Calculated properties

With r2SCAN, we obtain for Ni3MnMg2 [P6_3/mmc, hexagonal] an EFG Vzz (Mg) of -0.17 ×10²¹ V/m², an EFG asymmetry (Mg) of 0.00, an absolute value of eQV_zz/h at the magnesium nucleus of 0.805 MHz, a highest-frequency Mg NQR line of 0.242 MHz, an EFG Vzz (Mn) of -5.63 ×10²¹ V/m² and an EFG asymmetry (Mn) of 0.00.
Calculations on SnBaAs2 [I4/mcm, tetragonal] with r2SCAN+rVV10 yield an EFG Vzz (As) of -23.5 ×10²¹ V/m², an EFG asymmetry (As) of 0.58, an absolute value of eQV_zz/h at the arsenic nucleus of 177 MHz and a highest-frequency As NQR line of 93.1 MHz.
With r2SCAN+rVV10, we obtain for 1T-VSeS [P3m1, trigonal] an EFG Vzz (S) of -2.25 ×10²¹ V/m², an EFG asymmetry (S) of 0.00, an absolute value of eQV_zz/h at the sulfur nucleus of 3.78 MHz and a highest-frequency S NQR line of 1.89 MHz.
Calculations on In3Sr4 [R-3, rhombohedral] with r2SCAN yield an EFG Vzz (In) of -11.8 ×10²¹ V/m², an EFG asymmetry (In) of 0.38, an absolute value of eQV_zz/h at the indium nucleus of 220 MHz and a highest-frequency In NQR line of 36.2 MHz.
With r2SCAN, we obtain for In3Rh2Mg4 [C2/m, monoclinic] an EFG Vzz (Rh) of -2.99 ×10²¹ V/m² and an EFG asymmetry (Rh) of 0.81.
With r2SCAN+rVV10, we obtain for Pt3Ba8P [R-3m, rhombohedral] an EFG Vzz (P) of 1.24 ×10²¹ V/m² and an EFG asymmetry (P) of 0.00.
Calculations on C16H26Cl2CoN2O2 [P-1] with r2SCAN+rVV10 yield an EFG Vzz (N) of -6.12 ×10²¹ V/m², an EFG asymmetry (N) of 0.41, an absolute value of eQV_zz/h at the nitrogen nucleus of 3.02 MHz, a highest-frequency N NQR line of 2.58 MHz, an EFG Vzz (Co) of 10.7 ×10²¹ V/m² and an EFG asymmetry (Co) of 0.40.
Calculations on Cu2SiTe4 [P-42m, tetragonal] with r2SCAN+rVV10 yield an EFG Vzz (Te) of 33.4 ×10²¹ V/m² and an EFG asymmetry (Te) of 0.08.
With r2SCAN+rVV10, we obtain for MgZnSe2 [I-42d] an EFG Vzz (Mg) of 0.196 ×10²¹ V/m², an EFG asymmetry (Mg) of 0.00, an absolute value of eQV_zz/h at the magnesium nucleus of 0.944 MHz, a highest-frequency Mg NQR line of 0.283 MHz, an EFG Vzz (Zn) of -0.31 ×10²¹ V/m² and an EFG asymmetry (Zn) of 0.00.
Calculations on Ag2ZrFr2Po4 [C222, orthorhombic] with r2SCAN+rVV10 yield an EFG Vzz (Fr) of -8.78 ×10²¹ V/m², an EFG asymmetry (Fr) of 0.24, an EFG Vzz (Zr) of -0.34 ×10²¹ V/m², an EFG asymmetry (Zr) of 0.45, an absolute value of eQV_zz/h at the zirconium nucleus of 1.45 MHz and a highest-frequency Zr NQR line of 0.418 MHz.
Calculations on Hg3H2As2O8 [C2/c, monoclinic] with r2SCAN+rVV10 yield an EFG Vzz (H) of 1.94 ×10²¹ V/m², an EFG asymmetry (H) of 0.19, an absolute value of eQV_zz/h at the hydrogen nucleus of 0.134 MHz, a highest-frequency H NQR line of 0.107 MHz, an EFG Vzz (As) of 5.45 ×10²¹ V/m² and an EFG asymmetry (As) of 0.81.
Calculations on Rh3Zn [C2/m] with r2SCAN yield an EFG Vzz (Zn) of 2.64 ×10²¹ V/m², an EFG asymmetry (Zn) of 0.20, an absolute value of eQV_zz/h at the zinc nucleus of 7.78 MHz and a highest-frequency Zn NQR line of 2.31 MHz.